{"compound": "rhombohedral Hf3Fe4Sn intermetallic", "space_group": "R-3m, #166", "method": "PBEsol", "unit-cell volume (hexagonal axes, 24 atoms) [Å³]": 350.7}
{"compound": "MgYLuNi9", "space_group": "R3m", "method": "r2SCAN", "unit cell volume (hexagonal axes) [Å³]": 481.8, "number of formula units Z": 3}
{"compound": "Hf2ZrTiSi2", "space_group": "Fmm2", "method": "r2SCAN+SOC", "cell volume V [Å³]": 432.5, "number of formula units Z": 4}
{"compound": "orthorhombic TiTa5W6 intermetallic", "space_group": "Immm, #71", "method": "r2SCAN", "conventional cell volume [Å³]": 399.8, "number of atoms in the cell": 24, "volume per atom [Å³]": 16.66}
{"compound": "tetragonal Sc5CoGa4 intermetallic", "space_group": "P4/mmm, #123", "method": "r2SCAN", "volume of the unit cell [Å³]": 180.5, "number of atoms in the cell": 10}
{"compound": "monoclinic InRb2CsBrCl3", "space_group": "Pm, #6", "method": "LDA", "unit cell volume (Z = 1) [Å³]": 269.8}
{"compound": "monoclinic Pt3NiSi4 (platinum nickel silicide)", "space_group": "Pm, #6", "method": "PET-OMat-S (machine-learned potential)", "unit cell volume [Å³]": 116.4, "number of atoms in the cell": 8}
{"compound": "rhombohedral BiTmPo3", "space_group": "R3m, #160", "method": "optB86b-vdW", "conventional cell volume (hexagonal axes) [Å³]": 536.2, "number of formula units Z": 3}
{"compound": "B20 CoSi", "space_group": "P213", "method": "r2SCAN", "cell volume V [Å³]": 85.02, "number of atoms in the cell": 8}
{"compound": "monoclinic Sn8GeS8C7N8F8", "space_group": "Cm, #8", "method": "HSE06+D3", "conventional cell volume [Å³]": 1566, "number of atoms in the cell": 80}
{"compound": "stibiotantalite (TaSbO4)", "method": "r2SCAN", "conventional cell volume (Z = 4) [Å³]": 325.2, "volume per atom [Å³]": 13.55}
{"compound": "tetragonal CdCoSnSe4 (cadmium cobalt tin selenide)", "space_group": "I-4, #82", "method": "HSE06", "remark": "not the ground state", "unit cell volume (Z = 2) [Å³]": 387.7}